| formula | functional | remark | energy separation to the next level [meV] |
|---|---|---|---|
| Ge-doped GaAs (1.8×10¹⁴ cm⁻³) under +0.3% strain | VASP (r2SCAN) | the next with an even envelope | 12.3 |
| InP subjected to +0.5% strain with Mg impurities at a density of 2×10¹³ cm⁻³ | effective-mass theory with HSE06 parameters and dopant level | the next with an even envelope | 23.4 |
| InP subjected to +0.58% strain with Cd impurities at a density of 1×10¹³ cm⁻³ | effective-mass theory with HSE06 parameters and dopant level | the next with an even envelope | 28.1 |